Computed values

DFT (r2SCAN) predicts that monoclinic Ca3 Si1 Zn3 (C2/m, No. 12) has an elastic tensor component C44 of 35.9 GPa, an elastic tensor component C55 of 22.1 GPa, an elastic tensor component C66 of 28.4 GPa, an elastic tensor component C15 of 0.5 GPa, an elastic tensor component C25 of 3.1 GPa and an elastic tensor component C35 of 0.6 GPa. DFT (r2SCAN) predicts that Ba8CaAu4 (C2/m) has a magnitude of the Ca quadrupole coupling constant of 0.538 MHz and a highest zero-field quadrupole resonance frequency of the Ca nuclei of 0.115 MHz. hybrid DFT (HSE06) predicts that the Mgᵢ defect in orthorhombic Mg1 O4 Se1 (Pnma, No. 62) (remark: further charges may be stable) has a (2+/+) charge transition level above the VBM of 3.34 eV, a (2+/+) charge transition level below the CBM of 2.29 eV, a (+/0) charge transition level above the VBM of 3.64 eV and a (+/0) charge transition level below the CBM of 1.99 eV. DFT (r2SCAN) gives AgAu (Pmmn) an interband imaginary permittivity ε″ at 0.5 eV of 11, an interband imaginary permittivity ε″ at 0.75 eV of 33, an interband imaginary permittivity ε″ at 1 eV of 16, an interband imaginary permittivity ε″ at 1.25 eV of 6.8, an interband imaginary permittivity ε″ at 1.5 eV of 4.5 and an interband imaginary permittivity ε″ at 2 eV of 2.8. DFT (r2SCAN) gives monoclinic Ba1 O3 Pd1 Sr1 (C2/m, No. 12) a barium phonon band centre of 110 1/cm, a strontium phonon band centre of 140 1/cm, a palladium phonon band centre of 186 1/cm and an oxygen phonon band centre of 337 1/cm. r2SCAN+rVV10 predicts that orthorhombic B1 Cs1 K2 Se3 (Pmmn, No. 59) has an electron effective mass along [001] of 0.35 m₀, a conduction-band effective mass along a of 0.43 m₀ and an electron m* (∥ b) of 0.66 m₀. DFT (r2SCAN) gives trigonal Ca1 Ge2 Li1 Zn2 (P3̄m1, No. 164) an area fraction of {0001} facets in the Wulff shape of 16.9 %. DFT (r2SCAN) predicts that cubic Co2 Ga1 Ge1 (Fm3̄m, No. 225) has a ρ_calc of 9.17 g/cm^3, an energy above the lowest-energy combination of other phases of 87 meV/atom, an E_coh of 4.08 eV/atom and a Fermi-level density of states of 0.31 per eV per atom. DFT (r2SCAN) gives tetragonal Ca2 Cu1 Ir1 (P4/mmm, No. 123) a formation enthalpy of -0.13 eV/atom. QSGW gives zinc blende CdS (-0.75% uniaxial strain along [111]) a calculated bandgap of 2.62 eV. As measured, unstrained CdS (sphalerite, F-43m) has a band gap of 2.42 eV (298 K). r2SCAN+SOC gives monoclinic HfMo₂O₈ (C2/c, No. 15) a calculated min. direct gap of 3.385 eV. DFT (r2SCAN) gives orthorhombic La1 N4 Nb1 Sr2 (Pmn2₁, No. 31) (remark: signs depend on the cell's orientation) a d33 coefficient for second-harmonic generation of -19.1 pm/V, a d32 coefficient for second-harmonic generation of 7.32 pm/V and a d31 coefficient for second-harmonic generation of 6.30 pm/V. hybrid DFT (HSE06) gives rhombohedral Bi1 Cs1 O8 Se2 (R3̄, No. 148) a calculated bandgap of 4.83 eV. DFT (r2SCAN) predicts that a (001)-oriented surface of tetragonal Ga1 O6 Sr2 Ta1 (I4/m, No. 87) (top layer Sr₂O₂, then GaTaO₄, from the bulk band edges) has a surface ionization energy of 4.28 eV. r2SCAN+rVV10 with HSE06 band edges predicts that P-4m2 HgCdTe2(001) [zincblende (100)] on P-4m2 CdZnTe2(100) [zincblende (110)] has a VBM of HgCdTe₂ relative to CdZnTe₂ of 0.09 eV and a CBM of HgCdTe₂ relative to CdZnTe₂ of -1.01 eV. DFT (r2SCAN) predicts that cubic Fe1 Ru2 V1 (Fm3̄m, No. 225) has a density of states at the Fermi level of 0.29 per eV per atom. DFT (r2SCAN) predicts that monoclinic Ge7 La3 Pd2 (P2/m, No. 10) has an optical reflectivity R at 450 nm of 53 %, an optical reflectivity R at 550 nm of 57 %, an optical reflectivity R at 633 nm of 59 % and an optical reflectivity R at 650 nm of 60 %. the RPA on formation and cohesion (on r2SCAN's orbitals) predicts that Ba2SiSe3S (P21/m) has a RPA atomization energy per atom of 4.29 eV/atom and a formation energy E_f at the RPA level of -1.74 eV/atom. hybrid DFT (HSE06) predicts that triclinic As1 K1 O3 (P1̄, No. 2) has a calculated bandgap of 5.37 eV. SevenNet-l3i5 (machine-learned potential) predicts that the Ge_Si defect in orthorhombic Pd1 Si1 Zr1 (Pnma, No. 62) (1 in 8) has a substitutional energy of 0.33 eV. r2SCAN+U gives Ba2FeCmO6 (Fm-3m) an optical reflectivity R at 450 nm of 9 %, an optical reflectivity R at 550 nm of 10 %, an optical reflectivity R at 633 nm of 28 % and an optical reflectivity R at 650 nm of 31 %. r2SCAN with HSE06 band edges predicts that Hf2Pd on AlP(110) (remark: this method failed its lab check) has an n-type barrier height of 0.44 eV and a p-type barrier height of 1.82 eV. r2SCAN+rVV10 predicts that Os(0001) on LaInO3(001) (orthorhombic perovskite structure) (remark: this method failed a lab check: a work of adhesion's change between two substrates) has a work of separation (WoS) of 2.14 J/m2, a work of adhesion (capped at twice the metal surface energy) of 2.14 J/m2 and a contact angle of 114 deg. r2SCAN with HSE06 band edges gives the Wᵢ defect in tetragonal Ca1 O4 W1 (I4₁/a, No. 88) (in the growth that favours it most) (remark: further charges may be stable) an E_f(q = +4, EF = E_VBM) of -7.43 eV, an E_f(q = +3, EF = E_VBM) of -5.34 eV, an E_f(q = +2, EF = E_VBM) of -3.02 eV and an E_f(q = 0, EF = E_VBM) of 4.31 eV. r2SCAN+rVV10 gives Fr4RbBr4 (I4/m) a magnetic moment of 0.09 μB per atom. DFT (r2SCAN) gives rhombohedral B4 Bi1 O12 Sc3 (R32, No. 155) a formation enthalpy of -2.95 eV/atom. r2SCAN+U gives tetragonal Mg3 O8 V5 (P4₂/mmc, No. 131) a largest local moment of 2.20 μB, a μ0M of 0.00 T and an energy of the lowest non-ferromagnetic order relative to the ferromagnetic state of -245 meV per magnetic atom. DFT (r2SCAN) gives monoclinic Al1 Cd1 Cu1 S3 (Cm, No. 8) a refractive index nb (E ∥ b) of 2.430, a refractive index na (E ∥ a) of 2.463 and a RI for light linearly polarised in the direction θ = 0° (from z), φ = 180° (from x) of 2.496. DFT (r2SCAN) predicts that monoclinic Au1 La1 Sn2 (P2₁/m, No. 11) has an average net Bader charge per La atom of 1.55 e, an average net Bader charge per Au atom of -1.13 e and an average net Bader charge per Sn atom of -0.21 e. r2SCAN with HSE06 band edges predicts that N on O's site in Ca3Al3NbSi2O14 (P321) (site 6g at 0.09 0.23 0.76) has a (3+/2+) charge transition level above the VBM of 1.09 eV, a (3+/2+) charge transition level below the CBM of 4.50 eV, a (0/−) charge transition level above the VBM of 2.23 eV and a (0/−) charge transition level below the CBM of 3.36 eV. r2SCAN+U predicts that monoclinic Ba1 F6 Li1 V1 (C2, No. 5) has a magnetic ordering (Curie) temperature of 0.32 K, a mean-field transition temperature TMF of 0.40 K, a Weiss constant θ of 0.40 K, a bandwidth of spin-wave excitations of 0.17 meV, a spin-wave stiffness of 0.64 meV Å² and an exchange stiffness constant of 0.00 pJ/m. r2SCAN with spin–orbit coupling gives p-type conduction in orthorhombic Ba2 S1 Se3 Ti1 (Immm, No. 71) (remark: The undoped crystal's own electrons and holes change the coefficient by 10 μV/K or more up to 10²⁰ per cm³ at 300 K, up to 10²⁰ at 600 K and up to 10²¹ at 900 K, and the second set's often at heavier doping and lower temperature too. Those values, of which some even have their sign reversed, hang on the gap, and on giving electrons and holes the same relaxation time. r2SCAN usually makes a gap too narrow. HSE06 gives these bands a gap of 0.36 eV) a maximum power factor per unit relaxation time (PF/τ) at room temperature of 11 ×10¹⁰ W/(m K² s), a maximum power factor per unit relaxation time (PF/τ) at 600 K of 32 ×10¹⁰ W/(m K² s) and a maximum power factor per unit relaxation time (PF/τ) at 900 K of 42 ×10¹⁰ W/(m K² s).